First-principles data

compound  system  functional  adsorption energy of intact H2 (r²SCAN) [eV]
silver(I) perrhenate scheelite  (1 1 2) surface  r2SCAN  -0.15